- Ni7AlAs2 (I4/mmm, tetragonal): DFT (r2SCAN) energy above the convex hull 24 meV atom⁻¹, cohesive energy per atom 4.50 eV atom⁻¹, D(EF) 0.34 per eV per atom, band-structure Sommerfeld coefficient γ_band 8.0 mJ/(mol K²), density ρ 7.95 g/cm³
- NpAm4O10 (I4/mmm, tetragonal): DFT (r2SCAN) energy above the convex hull 13 meV atom⁻¹, cohesive energy per atom 6.02 eV atom⁻¹, D(EF) 0.62 per eV per atom, band-structure Sommerfeld coefficient γ_band 21.9 mJ/(mol K²), density ρ 11.65 g/cm³, formation enthalpy with spin-orbit coupling -3.320 eV atom⁻¹
- IrGe4 (P3121, trigonal): DFT (r2SCAN) CV at 50 K 35.0 J/(mol K), CV at 100 K 81.5 J/(mol K), CV at 200 K 111.0 J/(mol K), CV at 298 K 118.0 J/(mol K), CV at 600 K 123.0 J/(mol K), CV at 1000 K 124.0 J/(mol K)
- Ag3BiO4 (P-43n, cubic): DFT (r2SCAN) energy above the convex hull 98 meV atom⁻¹, cohesive energy per atom 3.20 eV atom⁻¹, D(EF) 0.47 per eV per atom, band-structure Sommerfeld coefficient γ_band 8.88 mJ/(mol K²), density ρ 8.59 g/cm³, formation enthalpy with spin-orbit coupling -0.368 eV atom⁻¹
- YCo3 (Cmcm, orthorhombic): DFT (r2SCAN) energy above the convex hull 39 meV atom⁻¹, cohesive energy per atom 4.67 eV atom⁻¹, D(EF) 0.65 per eV per atom, band-structure Sommerfeld coefficient γ_band 6.12 mJ/(mol K²), density ρ 7.51 g/cm³
- LaNi5Si2 (Immm, orthorhombic): DFT (r2SCAN) energy above the convex hull 59 meV atom⁻¹, cohesive energy per atom 5.10 eV atom⁻¹, D(EF) 0.51 per eV per atom, band-structure Sommerfeld coefficient γ_band 9.60 mJ/(mol K²), density ρ 7.31 g/cm³
- B2 TiAl (Pm-3m, cubic): PBEsol+DMFT electronic specific heat coefficient 7.362 mJ/(mol K²)
- CoPd4Pt (C2/m, monoclinic): DFT (r2SCAN) energy above the convex hull 23 meV atom⁻¹, cohesive energy per atom 4.50 eV atom⁻¹, D(EF) 0.84 per eV per atom, band-structure Sommerfeld coefficient γ_band 11.94 mJ/(mol K²), density ρ 12.93 g/cm³, formation enthalpy with spin-orbit coupling -0.035 eV atom⁻¹
- Pd5PtBi2 (Pbam, orthorhombic): DFT (r2SCAN) energy above the convex hull 51 meV atom⁻¹, cohesive energy per atom 4.02 eV atom⁻¹, D(EF) 0.93 per eV per atom, band-structure Sommerfeld coefficient γ_band 17.60 mJ/(mol K²), density ρ 13.74 g/cm³, formation enthalpy with spin-orbit coupling -0.112 eV atom⁻¹
- K2Pt(CN)6 (P-31m, trigonal): DFT (r2SCAN) CV at 50 K 87 J/(mol K), CV at 100 K 153 J/(mol K), CV at 200 K 236 J/(mol K), CV at 298 K 274 J/(mol K), CV at 600 K 316 J/(mol K), CV at 1000 K 340 J/(mol K)
- CaZnSn (P63mc, hexagonal): DFT (r2SCAN) crystal density (300 K) 5.16 g/cm³, B_static 50 GPa, incompressibility at 0 K 49 GPa, incompressibility at room temperature 46 GPa, Cp at room temperature 74.1 J/(mol K), specific heat c at room temperature 0.331 J g⁻¹ K⁻¹
- Pd8BBi2 (C2/m, monoclinic): DFT (r2SCAN) energy above the convex hull 40 meV atom⁻¹, cohesive energy per atom 4.18 eV atom⁻¹, D(EF) 0.38 per eV per atom, band-structure Sommerfeld coefficient γ_band 9.8 mJ/(mol K²), density ρ 11.58 g/cm³, formation enthalpy with spin-orbit coupling -0.181 eV atom⁻¹
- Li2B2O4(OH)4 (P21/c): r²SCAN+rVV10 CV at 50 K 19 J/(mol K), CV at 100 K 59 J/(mol K), CV at 200 K 141 J/(mol K), CV at 298 K 203 J/(mol K), CV at 600 K 301 J/(mol K), CV at 1000 K 344 J/(mol K)
- Sr2Zn5Si (Cmcm, orthorhombic): DFT (r2SCAN) energy above the convex hull 72 meV atom⁻¹, cohesive energy per atom 2.24 eV atom⁻¹, D(EF) 0.59 per eV per atom, band-structure Sommerfeld coefficient γ_band 11.04 mJ/(mol K²), density ρ 5.25 g/cm³
- Sc3Ru2Si4 (C2/m): DFT (r2SCAN) energy above the convex hull 46 meV atom⁻¹, cohesive energy per atom 5.69 eV atom⁻¹, D(EF) 0.48 per eV per atom, band-structure Sommerfeld coefficient γ_band 10.17 mJ/(mol K²), density ρ 5.02 g/cm³
- Hf3CdB4 (P-6m2, hexagonal): r²SCAN, harmonic, at constant volume harmonic phonon specific heat Cph at 298 K using the r2SCAN functional 145.6 J/(mol K)